Calculated properties

monoclinic S2Se2Sn3 (space group C2/m, #12), at 300 K by r2SCAN+rVV10 → lattice thermal conductivity (a) 1.2 W/(m K), lattice thermal conductivity (b) 2.4 W/(m K), lattice thermal conductivity (c) 0.71 W/(m K)
Na2CuScF7 (space group Pnma), at 300 K by r2SCAN → lattice thermal conductivity (a) 1.4 W/(m K), lattice thermal conductivity (b) 1.5 W/(m K), lattice thermal conductivity (c) 1.3 W/(m K)
defect chalcopyrite Al2HgSe4 (space group I-4, #82), at 600 K by r2SCAN → lattice thermal conductivity (a) 0.98 W/(m K), lattice thermal conductivity (b) 0.98 W/(m K), lattice thermal conductivity (c) 0.95 W/(m K)
monoclinic Mn4RhS8 (space group C2/m, #12), at 600 K by r2SCAN → lattice thermal conductivity (a) 2.5 W/(m K), lattice thermal conductivity (b) 3.2 W/(m K), lattice thermal conductivity (c) 2.6 W/(m K)
SrCa5O6 (space group C2/m), at 300 K by r2SCAN → lattice thermal conductivity (a) 9.2 W/(m K), lattice thermal conductivity (b) 8.2 W/(m K), lattice thermal conductivity (c) 9.5 W/(m K)
Ba2ZnS3 (space group Pnma), at 600 K by r2SCAN+rVV10 → lattice thermal conductivity (a) 1.1 W/(m K), lattice thermal conductivity (b) 1.3 W/(m K), lattice thermal conductivity (c) 1.0 W/(m K)
spinel CuInS4Sn (space group Imma, #74), at 300 K by r2SCAN → lattice thermal conductivity (a) 4.5 W/(m K), lattice thermal conductivity (b) 3.2 W/(m K), lattice thermal conductivity (c) 4.1 W/(m K)
monoclinic Ba2Mg2P3 (space group C2/m, #12), at 300 K by r2SCAN+rVV10 → lattice thermal conductivity 3.1 W/(m K), isotopically pure lattice thermal conductivity 3.1 W/(m K), lattice thermal conductivity in 100 nm grains 1.9 W/(m K), lattice thermal diffusivity 2.1 mm²/s, isochoric heat capacity 1.45 MJ/(m³ K), heat capacity weighted anharmonic linewidth percent of frequency 1.9
double perovskite Ca2InO6Sb, at 300 K by r2SCAN → lattice thermal conductivity 5.0 W/(m K), isotopically pure lattice thermal conductivity 5.0 W/(m K), lattice thermal conductivity in 100 nm grains 3.6 W/(m K), lattice thermal diffusivity 1.9 mm²/s, isochoric heat capacity 2.62 MJ/(m³ K), heat capacity weighted anharmonic linewidth percent of frequency 2.3
monoclinic O5TeZr (space group C2/c, #15), at 300 K by r2SCAN → lattice thermal conductivity (a) 20 W/(m K), lattice thermal conductivity (b) 11 W/(m K), lattice thermal conductivity (c) 10 W/(m K)
rhombohedral AlIn3O6 (space group R-3, #148), at 600 K by r2SCAN → lattice thermal conductivity (a) 6.2 W/(m K), lattice thermal conductivity (b) 6.2 W/(m K), lattice thermal conductivity (c) 5.1 W/(m K)
rhombohedral Cd4Te5Zn (space group R3m, #160), at 300 K by r2SCAN+rVV10 → lattice thermal conductivity 3.7 W/(m K), isotopically pure lattice thermal conductivity 3.7 W/(m K), lattice thermal conductivity in 100 nm grains 2.0 W/(m K), lattice thermal diffusivity 3.1 mm²/s, isochoric heat capacity 1.21 MJ/(m³ K), heat capacity weighted anharmonic linewidth percent of frequency 2.4
PKU-5 (Al4B6O15), at 300 K by r2SCAN → lattice thermal conductivity 15 W/(m K), isotopically pure lattice thermal conductivity 15 W/(m K), lattice thermal conductivity in 100 nm grains 8.1 W/(m K), lattice thermal diffusivity 6.6 mm²/s, isochoric heat capacity 2.30 MJ/(m³ K), heat capacity weighted anharmonic linewidth percent of frequency 0.80
trigonal MgO6SiTe (space group P-31c, #163), at 300 K by r2SCAN → lattice thermal conductivity 16 W/(m K), isotopically pure lattice thermal conductivity 16 W/(m K), lattice thermal conductivity in 100 nm grains 9.2 W/(m K), lattice thermal diffusivity 6.0 mm²/s, isochoric heat capacity 2.67 MJ/(m³ K), heat capacity weighted anharmonic linewidth percent of frequency 0.94
triclinic FeMg2O6Te (space group P1, #1), at 600 K by r2SCAN+U → lattice thermal conductivity 3.8 W/(m K), isotopically pure lattice thermal conductivity 3.8 W/(m K), lattice thermal conductivity in 100 nm grains 3.1 W/(m K), lattice thermal diffusivity 1.1 mm²/s, isochoric heat capacity 3.52 MJ/(m³ K), heat capacity weighted anharmonic linewidth percent of frequency 3.3
tetragonal F4K2Zn (space group I4/mmm, #139), at 300 K by r2SCAN → lattice thermal conductivity 2.1 W/(m K), isotopically pure lattice thermal conductivity 2.1 W/(m K), lattice thermal conductivity in 100 nm grains 1.8 W/(m K), lattice thermal diffusivity 0.85 mm²/s, isochoric heat capacity 2.47 MJ/(m³ K), heat capacity weighted anharmonic linewidth percent of frequency 7.2